1. CdAl12Sn5O24 [Pm]: r2SCANh volume of the unit cell (42 atoms) 580.4 Å³, volume per atom 13.82 Å³
2. Sc4CTe2S [P2/m]: DFT-r2SCAN volume of the unit cell (8 atoms) 159.4 Å³
3. K2Li3Br5 [C2/m]: r2SCAN+D4 volume of the unit cell 536.5 Å³, number of atoms in the cell 20, volume per atom 26.82 Å³
4. InSb3Se4Te2 [R3m]: r2SCAN+rVV10 volume of the unit cell (hexagonal axes) 854.0 Å³, number of formula units Z 3, volume per atom 28.47 Å³
5. MgZn5 [P-62m]: DFT-PBEsol volume of the unit cell (6 atoms) 91.22 Å³
6. BaSrAu4Ag2Zn4 [C2/m]: DFT-PBEsol volume of the unit cell 496.6 Å³, number of formula units Z 2
7. InZrTe [P4/nmm]: DFT-r2SCAN volume of the unit cell 181.3 Å³, number of atoms in the cell 6
8. HfNiBi [F-43m]: mBEEF volume of the unit cell 233.4 Å³, number of formula units Z 4, volume per atom 19.45 Å³
9. Y4Zr3ScP4 [C2/m]: MACE-MPA-0 (machine-learned potential) volume of the unit cell (24 atoms) 495.1 Å³
10. LuV2Si2C [P4/mmm]: DFT-r2SCAN volume of the unit cell 84.72 Å³, number of atoms in the cell 6, volume per atom 14.12 Å³
11. NiPd3AgCuIn2 [Pm]: DFT-PBEsol volume of the unit cell (8 atoms) 121.1 Å³
12. CaCd2As2 [P-3m1]: MACE-MPA-0 (machine-learned potential) volume of the unit cell (Z = 1) 124.6 Å³
13. YCd3 [Fm-3m]: PET-OMAD-S (machine-learned potential) volume of the unit cell (16 atoms) 349.9 Å³
14. In2S5 [C2/m]: r2SCAN+D3(BJ) volume of the unit cell 330.2 Å³, number of formula units Z 2
15. wurtzite boron monophosphide: optB88-vdW volume of the unit cell 47.30 Å³, number of atoms in the cell 4
16. B2 AlIr [Pm-3m]: DFT-r2SCAN volume of the unit cell (2 atoms) 26.84 Å³